Calculated properties

We ran r²SCAN+U on CaLaMnO6Sn (space group P1) and found that its conduction-band effective mass at 17° to the b direction is 1.7 m_e, its electron effective mass along an axis tilted 17 degrees from [1−1−1] is 1.9 m_e and its electron effective mass me* at 25° from a is 2.1 m_e.
When K2Ca3F8 (space group C2/m) is calculated with r²SCAN, the electron effective mass me* along the a direction is 0.65 m_e, the effective mass of electrons along the crystallographic b axis is 0.65 m_e and the electron effective mass perpendicular to the ab plane is 0.66 m_e.
When LaMnO6SrTi (space group P1) is calculated with r²SCAN+U, the [111]-direction electron mass is 0.54 m_e, the effective electron mass at 27° to the a* axis is 4.2 m_e and the effective electron mass at 24° to the b* axis is 6.8 m_e.
We ran r²SCAN on scandium iridium oxide (ScIrO4) (space group P2_1/c) and found that its me* (14° from [001]) is 1.3 m_e, its effective electron mass at 14° to the a* axis is 3.5 m_e and its effective mass of electrons along the crystallographic b axis is 5.6 m_e.